{"formula": "Ga4GeSb2Te", "sg": "I-4, #82", "case": "temperature: 600, bands: hse06, carriers: holes, doping: 19", "xc": "r2SCAN's bands fitted to HSE06's (with spin-orbit coupling)", "band gap of the bands used, in HSE06 with spin-orbit coupling [eV]": 0.85}
{"formula": "InSbSe3", "sg": "C2/m, #12", "case": "temperature: 600, bands: hse06, carriers: electrons, doping: 19", "xc": "r2SCAN's bands fitted to HSE06's (with spin-orbit coupling)", "band gap of the bands used, in HSE06 with spin-orbit coupling [eV]": 1.19}
{"formula": "Cu2HgSiTe4", "sg": "I-42m", "case": "temperature: 600, bands: hse06, carriers: electrons, doping: 19", "xc": "r2SCAN's bands fitted to HSE06's (with spin-orbit coupling)", "band gap of the bands used, in HSE06 with spin-orbit coupling [eV]": 0.76}
{"formula": "LiZr2N3", "sg": "Cmcm, #63", "xc": "r2SCAN's bands fitted to HSE06's (with spin-orbit coupling)", "band gap of the bands used, in HSE06 with spin-orbit coupling [eV]": 1.34}
{"formula": "RaBa2SrCe3ThAs8", "sg": "C2/m, #12", "case": "temperature: 600, bands: hse06, carriers: holes, doping: 19", "xc": "r2SCAN's bands fitted to HSE06's (with spin-orbit coupling)", "band gap of the bands used, in HSE06 with spin-orbit coupling [eV]": 0.82}
{"formula": "Ir2HgZnIn4", "sg": "P42/m", "case": "temperature: 600, bands: hse06, carriers: holes, doping: 19", "xc": "r2SCAN's bands fitted to HSE06's (with spin-orbit coupling)", "band gap of the bands used, in HSE06 with spin-orbit coupling [eV]": 0.33}
{"formula": "ZnSb2", "sg": "P21/c", "case": "temperature: 600, bands: hse06, carriers: holes, doping: 19", "xc": "r2SCAN's bands fitted to HSE06's (with spin-orbit coupling)", "band gap of the bands used, in HSE06 with spin-orbit coupling [eV]": 0.79}